DFT results

Compound  Symmetry  Functional  Remark  Result
bcc Ru  -  GFN1-xTB (tight binding)  -  conventional cell volume 30.32 Å³; number of atoms in the cell 2
GeHNiSc  No. 129  r²SCAN  -  volume of the conventional unit cell (8 atoms) 97.68 Å³
AlCuNiZr  No. 216  SCAN  -  unit-cell volume (Z = 4) 228.5 Å³
MgY2SnO6  P-6m2  PBEsol  -  volume of the conventional unit cell 132.7 Å³; number of formula units Z 1; volume per atom 13.27 Å³
vacancy-ordered double perovskite Br₆K₂Pt  No. 225  SevenNet-l3i5 (machine-learned potential)  -  volume of the conventional unit cell (36 atoms) 1171 Å³; volume per atom 32.54 Å³
FeNi₃  No. 225  MACE-MPA-0 (machine-learned potential)  -  unit cell volume 179.8 Å³; number of atoms in the cell 16
CoIrMnSi  No. 44  MACE-MPA-0 (machine-learned potential)  -  cell volume (Z = 2) 99.96 Å³
NaPuSn₂Te₄  No. 10  r²SCAN+rVV10  -  cell volume V (8 atoms) 257.5 Å³; volume per atom 32.19 Å³
In4SbAsP2  P-42m  PBE  -  cell volume 236.9 Å³; number of formula units Z 1
M'-type LuO₄Ta  -  SevenNet-0 (machine-learned potential)  doubtful: this method may have relaxed the cell to another structure than the given one  conventional cell volume 151.5 Å³; number of atoms in the cell 12; volume per atom 12.63 Å³
PbSe₂Te₂Zn₃  No. 35  PET-OMat-S (machine-learned potential)  -  cell volume V 467.8 Å³; number of formula units Z 2
NiAs-type AlAs  P63/mmc  GFN1-xTB (tight binding)  doubtful: it relaxed to a cell whose proportions differ from the given one's by over 8%  unit cell volume 67.01 Å³; number of formula units Z 2
MgO₆Rh₂Ti  No. 146  r²SCAN+U  -  conventional cell volume (hexagonal axes) 313.2 Å³; number of atoms in the cell 30
Zr2SeS  Pc  r²SCAN+SOC  -  conventional cell volume 152.3 Å³; number of formula units Z 2
AgGaSe₄Zn₂  No. 6  PBEsol  -  cell volume 188.3 Å³; number of formula units Z 1
CoNi₂P  No. 82  r²SCAN+rVV10  -  conventional cell volume 340.8 Å³; number of atoms in the cell 32; volume per atom 10.65 Å³